First-principles data

- IrPtSn4 [P4/mmm]: DFT-r2SCAN net magnetization 0.00 μB/atom
- Ba2RuZnO6 [Fm-3m], uniaxial strain ε = -2% along [111]: PBEsol+SOC (remark: not the ground state) net magnetization 0.20 μB/atom